Simulation summary

hexagonal SrCu (space group P63/mmc, no. 194) / vdW-DF-cx / volume: 30 Å³ per atom
cubic Cr2TiO4 (space group Fd-3m, no. 227) / r2SCAN+U / volume: 11 Å³ per atom